formula; space group; method; HSE06 minimum direct gap deformation potential dE_g^dir/d ln V [eV]
Cs5S2Cl; P212121; HSE06 under pressure (with r²SCAN+rVV10's cells and pressures); -3.49
Ga6P7H3; R3; HSE06 under pressure (with r²SCAN's cells and pressures); -7.09